First-principles data

r2SCAN meta-GGA run on Mg2(PO4)Cl (space group Pna21) finished: refractive indices for light polarised (along a) = 1.618, refractive indices for light polarised (along b) = 1.632, refractive indices for light polarised (along c) = 1.622
r2SCAN meta-GGA run on ZnS (space group P3m1) finished: refractive indices for light polarised (across c) = 2.328, refractive indices for light polarised (along c) = 2.331 [experimental value: ZnS (wurtzite, P63mc): refractive index 2.26 (at 2000 nm, in the basal plane), refractive index 2.35 (single crystal, at 671 nm, along c, artificial crystals, microscope)]
r2SCAN meta-GGA run on ZnIn2SnP4 (zinc indium tin phosphide) (space group #121) finished: refractive indices for light polarised (across c) = 3.185, refractive indices for light polarised (along c) = 3.182
r2SCAN meta-GGA run on HgCd2S3 (mercury cadmium sulfide) (space group #36) finished: refractive indices for light polarised (along a) = 2.506, refractive indices for light polarised (along b) = 2.511, refractive indices for light polarised (along c) = 2.528